[r2SCAN] MnPt7Ge2 (I4/mmm, tetragonal): formation enthalpy = -0.5 eV per atom
[HSE06] ordered Mg0.2Zn0.8Se0.4Te0.6 (R3m, rhombohedral): formation enthalpy = -0.8 eV per atom